Within r2SCAN+rVV10, RbAuNpSe₃ [Cmcm] is found to have an electrons per atom (filled shells, Rb 4p) of 6.0, a band centre from the valence band top (filled shells, Rb 4p) of -10.77 eV, an electrons per atom (filled shells, Au 5d) of 9.6, a band centre from the valence band top (filled shells, Au 5d) of -3.73 eV, an electrons per atom (filled shells, Np 6d) of 2.4 and an electrons per atom (filled shells, Np 5f) of 4.0. alpha-chromium(III) oxyhydroxide [R3m] was studied in r2SCAN+U+rVV10, where its electrons per atom (filled shells, Cr 3d) equals 4.1, its band centre from the valence band top (filled shells, Cr 3d) equals -2.33 eV, its electrons per atom (filled shells, O 2p) equals 5.0, its band centre from the valence band top (filled shells, O 2p) equals -4.06 eV, its electrons per atom (filled shells, H 1s) equals 0.3 and its band centre from the valence band top (filled shells, H 1s) equals -7.52 eV. Sc₂Pt₄InGe [Amm2] was studied in r²SCAN, where its electrons per atom (filled shells, In 5p) equals 2.3, its band centre from the Fermi level (filled shells, In 5p) equals -3.64 eV, its electrons per atom (filled shells, Ge 4s) equals 1.5, its band centre from the Fermi level (filled shells, Ge 4s) equals -9.22 eV, its electrons per atom (filled shells, Ge 4p) equals 2.9 and its band centre from the Fermi level (filled shells, Ge 4p) equals -4.22 eV. Within r2SCAN+rVV10, Hg₃OCl₂ [P1̄] is found to have an electrons per atom (filled shells, Hg 5d) of 9.9, a band centre from the valence band top (filled shells, Hg 5d) of -5.60 eV, an electrons per atom (filled shells, O 2p) of 5.2, a band centre from the valence band top (filled shells, O 2p) of -2.56 eV, an electrons per atom (filled shells, Cl 3p) of 5.6 and a band centre from the valence band top (filled shells, Cl 3p) of -2.33 eV. lithium hexafluorotantalate (LiTaF₆) [Fm3̄m] was studied in r²SCAN, where its electrons per atom (filled shells, Ta 5d) equals 2.0, its band centre from the valence band top (filled shells, Ta 5d) equals -2.82 eV, its electrons per atom (filled shells, F 2p) equals 5.5 and its band centre from the valence band top (filled shells, F 2p) equals -1.40 eV. Within r²SCAN, Ag₅Au₆ [C2/m] is found to have an electrons per atom (filled shells, Ag 4d) of 9.9, a band centre from the Fermi level (filled shells, Ag 4d) of -4.54 eV, an electrons per atom (filled shells, Au 5d) of 9.8 and a band centre from the Fermi level (filled shells, Au 5d) of -4.10 eV. Ba3Cd2Sb4 [C2/m] was studied in r2SCAN+rVV10, where its electrons per atom (filled shells, Sb 5p) equals 4.5 and its band centre from the Fermi level (filled shells, Sb 5p) equals -1.95 eV. Within r²SCAN, Y₆NiAs₂ [P6̄2m] is found to have an electrons per atom (filled shells, As 4p) of 3.9 and a band centre from the Fermi level (filled shells, As 4p) of -3.35 eV. Within r2SCAN+rVV10, LiSrPuSe₃ [P2₁/m] is found to have an electrons per atom (filled shells, Pu 6d) of 2.1, an electrons per atom (filled shells, Pu 5f) of 5.3, a band centre from the valence band top (filled shells, Pu 5f) of -0.88 eV, an electrons per atom (filled shells, Se 4p) of 4.9 and a band centre from the valence band top (filled shells, Se 4p) of -2.64 eV. V₁₀Si₆P [P3̄1m] was studied in r²SCAN, where its electrons per atom (filled shells, V 3d) equals 4.1, its band centre from the Fermi level (filled shells, V 3d) equals -2.21 eV, its electrons per atom (filled shells, Si 3p) equals 3.0, its band centre from the Fermi level (filled shells, Si 3p) equals -3.95 eV, its electrons per atom (filled shells, P 3p) equals 3.5 and its band centre from the Fermi level (filled shells, P 3p) equals -5.07 eV. Ti5Co6In [Cmmm] was studied in r²SCAN, where its electrons per atom (filled shells, Ti 3d) equals 2.9, its band centre from the Fermi level (filled shells, Ti 3d) equals -2.30 eV, its electrons per atom (filled shells, Co 3d) equals 7.8, its band centre from the Fermi level (filled shells, Co 3d) equals -2.43 eV, its electrons per atom (filled shells, In 5s) equals 1.2 and its band centre from the Fermi level (filled shells, In 5s) equals -6.91 eV. Within r²SCAN, Mg₂TaNbN₄ [P2/m] is found to have an electrons per atom (filled shells, Ta 5d) of 3.0, a band centre from the Fermi level (filled shells, Ta 5d) of -5.08 eV, an electrons per atom (filled shells, Nb 4d) of 3.3, a band centre from the Fermi level (filled shells, Nb 4d) of -4.52 eV, an electrons per atom (filled shells, N 2p) of 4.4 and a band centre from the Fermi level (filled shells, N 2p) of -4.89 eV.